Sr2TiVO6 (No. 127) by r²SCAN+U -> volume of the conventional unit cell (Z = 2) 235.0 Å³
PtInF6 (C2/m) by rVV10 -> volume of the conventional unit cell (Z = 2) 232.3 Å³
Mn2PdAg3O6 (No. 12) by PBE+U -> volume of the conventional unit cell (24 atoms) 321.8 Å³
NaMn23O48 (No. 65) by r²SCAN+U -> volume of the conventional unit cell 1346 Å³, number of atoms in the cell 144
TaRh3 (No. 194) by PBEsol -> volume of the conventional unit cell 113.8 Å³, number of atoms in the cell 8
Nb5Ni4Cu4 (No. 87) by PBE -> volume of the conventional unit cell 370.0 Å³, number of formula units Z 2, volume per atom 14.23 Å³
PtNiCuAl2 (No. 156) by PBEsol -> volume of the conventional unit cell 71.26 Å³, number of formula units Z 1
SnS (No. 62) by HSE06+D3 -> volume of the conventional unit cell (8 atoms) 184.4 Å³
K2TeI6 (No. 148) by r²SCAN+D3(BJ) -> volume of the conventional unit cell (hexagonal axes, Z = 3) 1140 Å³, volume per atom 42.24 Å³
Ta5WN3 (Cm) by r²SCAN -> volume of the conventional unit cell (Z = 2) 236.7 Å³, volume per atom 13.15 Å³
MnGa2PbO6 (No. 187) by PBEsol -> volume of the conventional unit cell (10 atoms) 121.3 Å³
LiFeTiO4 (Imma) by r²SCAN -> volume of the conventional unit cell (28 atoms) 294.0 Å³
In2Ga3PAs4 (No. 160) by r²SCAN -> volume of the conventional unit cell (hexagonal axes, 30 atoms) 734.9 Å³
Ge2SbGaTe5 (No. 156) by vdW-DF-C09 -> volume of the conventional unit cell 255.4 Å³, number of atoms in the cell 9
ZrSe2 (P42/nmc) by PBEsol -> volume of the conventional unit cell (Z = 2) 139.4 Å³
Na2GeClBr3 (Immm) by rev-vdW-DF2 -> volume of the conventional unit cell (Z = 2) 433.5 Å³
Cd4STe3 (No. 160) by PBEsol -> volume of the conventional unit cell (hexagonal axes, 24 atoms) 759.6 Å³
SrZn3Ga (No. 107) by PBEsol -> volume of the conventional unit cell (Z = 2) 195.8 Å³, volume per atom 19.58 Å³
MgCd3S2Se2 (No. 166) by HISS -> volume of the conventional unit cell (hexagonal axes) 498.3 Å³, number of atoms in the cell 24